Simulation summary

| Crystal | Symmetry | Case | lab value | Theory | Remark | Highest Γ-point phonon frequency [1/cm] |
|---|---|---|---|---|---|---|
| TiAs$_{2}$O$_{6}$F$_{2}$ | No. 164 | - | - | HSE06+D3 | without LO-TO splitting | 1064 |
| CuPd$_{3}$ | No. 139 | - | - | PET-OMat-S (machine-learned potential) | without LO-TO splitting | 216 |
| HfCuIn | Immm | - | - | PET-OMAD-S (machine-learned potential) | without LO-TO splitting | 213 |
| AgSbSeS | R3m | - | - | r²SCAN+rVV10 | without LO-TO splitting | 237 |
| Li$_{5}$NBr$_{2}$ | No. 71 | - | - | r2SCAN | without LO-TO splitting | 655 |
| Ta$_{2}$Pt$_{9}$Ni | No. 123 | - | - | SevenNet-0 (machine-learned potential) | without LO-TO splitting | 131 |
| TlInF$_{2}$ | No. 38 | - | - | PET-MAD-S 1.6 (machine-learned potential) | without LO-TO splitting | 264 |
| diamond (C) | - | +2.25% shear, axes [001] and [110] | unstrained C (diamond, Fd-3m): highest zone-centre phonon = 1332 cm⁻¹ (single crystal, Raman) | HISS | without LO-TO splitting | 1459 |
| ZrNb$_{2}$MoS$_{8}$ | No. 156 | - | - | rVV10 | without LO-TO splitting | 397 |
| K$_{2}$SnTaO$_{6}$ | No. 225 | - | - | HSE06 | without LO-TO splitting | 863 |
| MgBeZnSe3 | P3m1 | +2.4% shear strain between [1-100] and [0001] | - | PBEsol | without LO-TO splitting | 516 |
| WPt$_{5}$ | No. 189 | - | - | SevenNet-0 (machine-learned potential) | without LO-TO splitting | 128 |
| Nd$_{3}$InS$_{6}$ | No. 58 | - | - | r2SCAN | without LO-TO splitting | 384 |
| Ga3AlPAs3 | Amm2 | -0.75% biaxial strain in the (001) plane | - | PBEsol | without LO-TO splitting | 380 |
| O | No. 63 | - | - | LDA | without LO-TO splitting | 1606 |
| VAl2F4 | I4/mmm | - | - | MACE-MPA-0 (machine-learned potential) | without LO-TO splitting | 579 |
| SnRuGe | F-43m | - | - | PBEsol | without LO-TO splitting | 176 |
| ordered Mg$_{0.4}$Cd$_{0.6}$S | No. 44 | -1% biaxial strain parallel to (100) | - | r2SCAN | without LO-TO splitting | 360 |
| ordered Cs$_{0.5}$Rb$_{0.5}$CdP | No. 99 | -1.6% biaxial strain parallel to (001) | - | HSE06 | without LO-TO splitting | 256 |
| ordered Ga$_{0.5}$Al$_{0.5}$P$_{0.5}$Sb$_{0.5}$ | No. 25 | - | - | PBEsol | without LO-TO splitting | 396 |
| Rb7GdFe6O2(PO4)8 | P-1 | - | - | r²SCAN+U | without LO-TO splitting | 1162 |
| ordered Mg$_{0.25}$Hg$_{0.5}$Zn$_{0.25}$Te | No. 156 | +3.38% shear, axes [11-20] and [0001] | - | PBEsol | without LO-TO splitting | 260 |
| Cd$_{3}$SnTe$_{4}$ | No. 121 | - | - | PBEsol | without LO-TO splitting | 145 |
| K$_{2}$AuCuTe$_{2}$ | No. 12 | - | - | PBEsol | without LO-TO splitting | 273 |